Computed values

We ran r2SCAN+U shifted to the HSE06 gap on RbTl2MoF6 in #14 and found that its index of refraction for b-polarized light (589 nm) is 1.75, its principal refractive index at 589 nm (axis inclined 13° to c) is 1.76 and its principal refractive index at 589 nm (21° from a) is 1.77. We ran r2SCAN shifted to the HSE06 gap on K3ReO4 in #121 and found that its n⊥c (λ = 589 nm) is 1.93 and its c-axis refractive index at 589 nm is 1.80.